We ran r2SCAN meta-GGA on Ra2SrPaO6 (C2/m) and found that its Drude plasma frequency is 0.99 eV, its Fermi velocity vF (rms) is 1.39 ×10⁵ m/s, its electrical resistivity times electron MFP is 76.2 ×10⁻¹⁶ Ω m², its minimum plasma frequency is 0.93 eV, its maximum plasma frequency is 1.07 eV and its best-axis ρλ is 63.4 ×10⁻¹⁶ Ω m².

When MgZrCuAu (F-43m) is calculated with r2SCAN meta-GGA, the ħω_p (intraband, unscreened) is 4.15 eV, the lowest plasmon excitation energy is 13.36 eV, the −ε′/ε″ (633 nm) is 0.01, the solar absorptance αs (opaque) is 45 %, the luminous transmittance of a 10 nm thick film is 33 % and the average interband ε₂ between 800 and 2500 nm is 36.